Calculated properties

Task: estimate the r2SCAN+rVV10 result for P-3m1 MgI2(0001) on P21/m TiS3(001).
Answer: work of separation 0.228 J/m², shortest distance across 3.66 Å and interface dipole -0.0671 eV